Calculated properties

## Cs3S8Y3Zr in R-3m, rhombohedral
r2SCAN+rVV10 shifted to the HSE06 gap results
ordinary refractive index at 589 nm: 2.37
nc(589 nm): 2.24

## PS4Tb in I41/acd, tetragonal
r2SCAN shifted to the HSE06 gap results
ordinary refractive index at 589 nm: 2.45
nc(589 nm): 2.51

## Ac4CuLiO8 in Cmmm, orthorhombic
r2SCAN shifted to the HSE06 gap results
refractive index at 589 nm for light polarized along a: 2.47
refractive index for 589 nm light polarised parallel to the b-axis: 2.11
nc(589 nm): 2.46

## B3Li3Nd2O9 in P21/c, monoclinic
r2SCAN shifted to the HSE06 gap results
refractive index at 589 nm for light polarized along a: 1.74
refractive index for 589 nm light polarised parallel to the b-axis: 1.81
refractive index along c* at a wavelength of 589 nm: 1.81

## Ag9NO11Si2 in P1, triclinic
r2SCAN shifted to the HSE06 gap results
refractive index at 24° from [001] at a wavelength of 589 nm: 2.25
n (λ = 589 nm, E at 11° to b): 2.29
principal refractive index at 589 nm (31° from a): 2.36

## Bi2Cs2S6U in C2/m, monoclinic
r2SCAN+rVV10 shifted to the HSE06 gap results
refractive index along c* at a wavelength of 589 nm: 2.25
refractive index for 589 nm light polarised parallel to the b-axis: 2.51
refractive index at 589 nm for light polarized along a: 2.51

## Br3Cl4Nb3S in P3m1, trigonal
r2SCAN+rVV10 shifted to the HSE06 gap results
ordinary refractive index at 589 nm: 2.40
nc(589 nm): 3.31

## F2FeSn2Te2 in P-4m2, tetragonal
r2SCAN shifted to the HSE06 gap results
ordinary refractive index at 589 nm: 3.97
nc(589 nm): 3.19

## rhombohedral FHoO
r2SCAN shifted to the HSE06 gap results
ordinary refractive index at 589 nm: 1.80
nc(589 nm): 1.77
lab value: FHoO (phase not stated): refractive index 1.785 (at 589 nm)

## C12H8CdI2N4O in P21
r2SCAN+rVV10 shifted to the HSE06 gap results
principal refractive index at 589 nm (3° from a): 1.75
refractive index for 589 nm light polarised parallel to the b-axis: 1.94
refractive index at 589 nm for light polarized nearly perpendicular to the ab plane: 2.13

## CuKTe in P63/mmc, hexagonal
r2SCAN+rVV10 shifted to the HSE06 gap results
ordinary refractive index at 589 nm: 3.09
nc(589 nm): 2.22

## Ca2NaNpO6 in R3, rhombohedral
r2SCAN shifted to the HSE06 gap + SOC results
ordinary refractive index at 589 nm: 2.01
nc(589 nm): 1.98

## C9H24CoNP2S in P-1
r2SCAN+rVV10 shifted to the HSE06 gap results
principal refractive index at 589 nm (28° from a): 1.74
n (λ = 589 nm, E at 25° to b): 1.75
refractive index at 52° from [001] at a wavelength of 589 nm: 1.89

## I6Rb2W in I4/m, tetragonal
r2SCAN+U+rVV10 shifted to the HSE06 gap results
ordinary refractive index at 589 nm: 2.09
nc(589 nm): 2.25

## LuO6RhSr3 in R-3c, rhombohedral
r2SCAN shifted to the HSE06 gap results
ordinary refractive index at 589 nm: 2.04
nc(589 nm): 2.17

## Ca2CuO2Br2 in I4/mmm
r2SCAN+rVV10 shifted to the HSE06 gap results
ordinary refractive index at 589 nm: 2.17
nc(589 nm): 1.87

## Cr3Ti4(PO4)6 in P-1
r2SCAN+U shifted to the HSE06 gap results
refractive index at 57° from [001] at a wavelength of 589 nm: 1.79
principal refractive index at 589 nm (29° from a): 1.82
n (λ = 589 nm, E at 39° to b): 1.84

## Cl3InNaTl in P21/m, monoclinic
r2SCAN+rVV10 shifted to the HSE06 gap results
refractive index at 3° from [001] at a wavelength of 589 nm: 1.79
refractive index at 589 nm nearly normal to the bc plane: 2.34
refractive index for 589 nm light polarised parallel to the b-axis: 2.52

## NaTiSnCl6 in C2/c
r2SCAN+U+rVV10 shifted to the HSE06 gap results
principal refractive index at 589 nm (38° from a): 2.05
refractive index at 38° from [001] at a wavelength of 589 nm: 2.07
refractive index for 589 nm light polarised parallel to the b-axis: 2.08

## AuInS2 in P21, monoclinic
r2SCAN+rVV10 shifted to the HSE06 gap results
refractive index at 589 nm for light polarized along a: 2.67
refractive index along c* at a wavelength of 589 nm: 2.82
refractive index for 589 nm light polarised parallel to the b-axis: 2.89

## Ag2CaCl6Mg in R3, rhombohedral
r2SCAN shifted to the HSE06 gap results
ordinary refractive index at 589 nm: 1.83
nc(589 nm): 1.80

## NpO4Pr in R-3m, rhombohedral
r2SCAN shifted to the HSE06 gap results
ordinary refractive index at 589 nm: 2.41
nc(589 nm): 2.34

## INa3Ni3O8 in R-3m, rhombohedral
r2SCAN+U shifted to the HSE06 gap results
ordinary refractive index at 589 nm: 1.91
nc(589 nm): 1.79

## SrSn4Te5 in Immm
r2SCAN+rVV10 shifted to the HSE06 gap results
refractive index at 589 nm for light polarized along a: 3.80
refractive index for 589 nm light polarised parallel to the b-axis: 3.37
nc(589 nm): 4.18

## Br6Ge2Zn in C2/c, monoclinic
r2SCAN+rVV10 shifted to the HSE06 gap results
refractive index for 589 nm light polarised parallel to the b-axis: 2.27
principal refractive index at 589 nm (46° from a): 2.29
refractive index at 17° from [001] at a wavelength of 589 nm: 2.44

## Cs4Se4U in I-42m, tetragonal
r2SCAN+rVV10 shifted to the HSE06 gap results
ordinary refractive index at 589 nm: 1.93
nc(589 nm): 1.94

## C12H10Br2O6 in P21/c, monoclinic
r2SCAN+rVV10 shifted to the HSE06 gap results
refractive index at 589 nm for light polarized along a: 1.68
refractive index for 589 nm light polarised parallel to the b-axis: 1.70
refractive index along c* at a wavelength of 589 nm: 2.13

## CrIS in Pmmn, orthorhombic
r2SCAN+rVV10 shifted to the HSE06 gap results
refractive index at 589 nm for light polarized along a: 3.31
refractive index for 589 nm light polarised parallel to the b-axis: 3.42
nc(589 nm): 2.97

## Eu(OH)F in C2/m
r2SCAN shifted to the HSE06 gap results
principal refractive index at 589 nm (33° from a): 2.01
refractive index at 48° from [001] at a wavelength of 589 nm: 2.21
refractive index for 589 nm light polarised parallel to the b-axis: 2.21

## Rb6HCl2F3 in C2/m
r2SCAN+rVV10 shifted to the HSE06 gap results
refractive index for 589 nm light polarised parallel to the b-axis: 1.54
principal refractive index at 589 nm (49° from a): 1.54
refractive index at 35° from [001] at a wavelength of 589 nm: 1.55

## Cs2O12PtU3 in R-3m, rhombohedral
r2SCAN shifted to the HSE06 gap results
ordinary refractive index at 589 nm: 2.18
nc(589 nm): 2.28

## CoGd7I12 in P1, triclinic
r2SCAN+rVV10 shifted to the HSE06 gap results
principal refractive index at 589 nm (28° from a): 2.40
refractive index at 36° from [001] at a wavelength of 589 nm: 2.43
n (λ = 589 nm, E at 41° to b): 2.52